## RbWO(P2O7) [P21/c]
r²SCAN+U results
principal EFG component V_zz at the Rb site: 3.88 ×10²¹ V/m²
η_Q(Rb): 0.45
Rb NQCC (absolute value): 12.5 MHz
highest NQR transition frequency for Rb: 6.47 MHz
principal EFG component V_zz at the W site: -3.64 ×10²¹ V/m²
η_Q(W): 0.71

## Ba2Ag4In3Ga [P-4m2]
r²SCAN results
principal EFG component V_zz at the Ba site: 1.39 ×10²¹ V/m²
η_Q(Ba): 0.33
Ba NQCC (absolute value): 7.95 MHz
highest NQR transition frequency for Ba: 4.04 MHz
principal EFG component V_zz at the Ga site: -3.21 ×10²¹ V/m²
η_Q(Ga): 0.00

## monoclinic Ca₂Ag₃Cl₈ [C2/m, no. 12]
r²SCAN+rVV10 results
principal EFG component V_zz at the Ca site: -0.86 ×10²¹ V/m²
η_Q(Ca): 0.98
Ca NQCC (absolute value): 0.849 MHz
highest NQR transition frequency for Ca: 0.163 MHz

## LiTi3S6 [P-3m1]
r²SCAN+rVV10 results
principal EFG component V_zz at the Li site: -0.03 ×10²¹ V/m²

## Ca3BiBr3 [Pm-3m]
r²SCAN+rVV10 results
principal EFG component V_zz at the Ca site: -4.33 ×10²¹ V/m²
η_Q(Ca): 0.00
Ca NQCC (absolute value): 4.27 MHz
highest NQR transition frequency for Ca: 0.916 MHz
principal EFG component V_zz at the Bi site: 0.00 ×10²¹ V/m²
principal EFG component V_zz at the Br site: -12.5 ×10²¹ V/m²

## cubic Ni₂Zn₃Si [Fd-3m, no. 227]
r²SCAN results
principal EFG component V_zz at the Ni site: -4.00 ×10²¹ V/m²
η_Q(Ni): 0.00
Ni NQCC (absolute value): 15.7 MHz
highest NQR transition frequency for Ni: 7.83 MHz
principal EFG component V_zz at the Zn site: -5.64 ×10²¹ V/m²
η_Q(Zn): 0.36

## sodium rhodizonate (NaC₃O₃)
r²SCAN results
principal EFG component V_zz at the Na site: -0.43 ×10²¹ V/m²
η_Q(Na): 0.39
Na NQCC (absolute value): 1.08 MHz
highest NQR transition frequency for Na: 0.552 MHz

## tetragonal Sr₂Rh₄Sb₃As [P-4m2, no. 115]
r²SCAN results
principal EFG component V_zz at the Sr site: -0.66 ×10²¹ V/m²
η_Q(Sr): 0.37
Sr NQCC (absolute value): 4.86 MHz
highest NQR transition frequency for Sr: 0.800 MHz
principal EFG component V_zz at the As site: -11.1 ×10²¹ V/m²
η_Q(As): 0.00

## Y2IrSi [Amm2]
r²SCAN results
principal EFG component V_zz at the Si site: -1.05 ×10²¹ V/m²

## trigonal Fe₂Rh₃Cu [P-3m1, no. 164]
r²SCAN results
principal EFG component V_zz at the Cu site: 0.21 ×10²¹ V/m²
η_Q(Cu): 0.00
Cu NQCC (absolute value): 1.12 MHz
highest NQR transition frequency for Cu: 0.561 MHz

## monoclinic BaAgInTe₃ [P2₁/m, no. 11]
r²SCAN+rVV10 results
principal EFG component V_zz at the Ag site: -2.77 ×10²¹ V/m²
η_Q(Ag): 0.36
principal EFG component V_zz at the Ba site: 3.38 ×10²¹ V/m²
η_Q(Ba): 0.35
Ba NQCC (absolute value): 19.3 MHz
highest NQR transition frequency for Ba: 9.85 MHz

## orthorhombic Tb₂ReC₂ [Pnma, no. 62]
r²SCAN results
principal EFG component V_zz at the Re site: -44.8 ×10²¹ V/m²
η_Q(Re): 0.76
Re NQCC (absolute value): 2100 MHz
highest NQR transition frequency for Re: 578 MHz

## trigonal Rb₂K₆Au₂O [P-31m, no. 162]
r²SCAN results
principal EFG component V_zz at the Rb site: 0.63 ×10²¹ V/m²
η_Q(Rb): 0.00
Rb NQCC (absolute value): 2.03 MHz
highest NQR transition frequency for Rb: 1.02 MHz
principal EFG component V_zz at the K site: -3.33 ×10²¹ V/m²
η_Q(K): 0.08

## monoclinic Mg₂GaGe [P2₁/m, no. 11]
r²SCAN results
principal EFG component V_zz at the Ga site: -2.21 ×10²¹ V/m²
η_Q(Ga): 0.86
Ga NQCC (absolute value): 9.16 MHz
highest NQR transition frequency for Ga: 5.11 MHz
principal EFG component V_zz at the Ge site: 2.12 ×10²¹ V/m²
η_Q(Ge): 0.99

## tetragonal Ag₂ZnF₈ [P4/mcc, no. 124]
r²SCAN results
principal EFG component V_zz at the Zn site: 0.89 ×10²¹ V/m²
η_Q(Zn): 0.00
Zn NQCC (absolute value): 2.63 MHz
highest NQR transition frequency for Zn: 0.788 MHz
principal EFG component V_zz at the Ag site: -21.8 ×10²¹ V/m²
η_Q(Ag): 0.13

## orthorhombic La₆RuZn₅ [Immm, no. 71]
r²SCAN results
principal EFG component V_zz at the Ru site: 3.72 ×10²¹ V/m²
η_Q(Ru): 0.56
Ru NQCC (absolute value): 41.4 MHz
highest NQR transition frequency for Ru: 11.8 MHz